Simulation summary

Q: What does DFT-r2SCAN give for Mo3Zn3N (space group Fd-3m)?
A: The real relative permittivity (n² − k²) at 633 nm is 15 and the ε2 at 633 nm is 29.

Q: What does DFT-r2SCAN give for Sc3N (space group C2/m) (remark: the magnetic order is undecided)?
A: The largest atomic magnetic moment is 0.48 Bohr magnetons, the magnetization is 0.12 T, the absolute spin polarisation at the Fermi level is 11 % and the FM stabilisation energy against the most favourable competing order is 0.0 meV per magnetic atom.

Task: estimate the r2SCAN+rVV10 result for γ-pearl ash.
Answer: magnetic moment per atom 0.00 μB per atom

Q: What does r2SCAN+rVV10 give for AcSI (space group R-3m)?
A: The electron occupation of the 6d subshell per actinium atom is 1.7, the electron occupation of the 5f subshell per actinium atom is 0.5, the band center ε_5f − E_VBM of occupied Ac states is -2.13 eV, the electron occupation of the 3p subshell per sulfur atom is 4.6, the band center ε_3p − E_VBM of occupied S states is -1.37 eV and the electron occupation of the 5p subshell per iodine atom is 5.3.

Task: estimate the r2SCAN+rVV10 result for amorphous Ta50Ti30Nb20 oxide (remark: a learned potential made the glass; this method failed its lab check; its conductivities tend to be low).
Answer: Allen–Feldman thermal conductivity κAF at T = 100 K 0.379 W m⁻¹ K⁻¹, Allen–Feldman thermal conductivity κAF at T = 150 K 0.519 W m⁻¹ K⁻¹, Allen–Feldman thermal conductivity κAF at T = 200 K 0.618 W m⁻¹ K⁻¹, Allen–Feldman thermal conductivity κAF at T = 250 K 0.691 W m⁻¹ K⁻¹, Allen–Feldman thermal conductivity κAF at T = 400 K 0.815 W m⁻¹ K⁻¹ and Allen–Feldman thermal conductivity κAF at T = 500 K 0.856 W m⁻¹ K⁻¹

Q: What does DFT-PBEsol give for Mo4W5 (space group P-3m1)?
A: The lowest Γ-point phonon frequency excluding acoustic modes (imaginary reported as negative) is 117.5 cm^-1.

Q: What does PBEsol+SOC give for FeOI (space group P2/c)?
A: The largest single-site spin moment (m_max) is 3.572 Bohr magnetons and the maximum absolute m_orb over all atomic sites is 0.053 Bohr magnetons.

Task: estimate the DFT (LDA) result for Nb3Tl (space group Pm-3n).
Answer: theoretical bandgap energy 0.00 eV
Experimentally, it has a band gap of 0 eV (A15, a metal, no gap).

Task: estimate the rVV10 result for PbHgS2 (space group Amm2) (using the PbSnS2 cell parameters).
Answer: lowest Γ-point phonon frequency excluding acoustic modes (imaginary reported as negative) -61.04 cm^-1

Task: estimate the DFT-PBEsol result for Mn substituting for Ti (next to 2 Ir and 6 Ru) in Ti6Ru5Ir (space group Immm) (1 in 12) (remark: doubtful: it relaxed to a cell whose proportions differ from the given one's by over 8%).
Answer: energy of substitution 1.52 eV

Q: What does DFT-HSE06 give for CuPt-ordered In0.5Al0.5P (space group R3m) (pressure: 4 GPa)?
A: The theoretical bandgap energy is 1.96 eV.
In experiments on In0.5Al0.5P (alloy, F-43m), the smallest direct gap is 2.61 eV (film, 6e+17 carriers per cm³, p-type cladding layer in laser structure, photoreflectance).

Q: What does DFT-PBEsol give for ordered Hf0.5Ti0.5W2 (space group F-43m)?
A: The DOS within ~0.4 eV of EF is 0.478 states/eV per atom and the max. Γ phonon freq. (computed cell) is 284.7 cm^-1.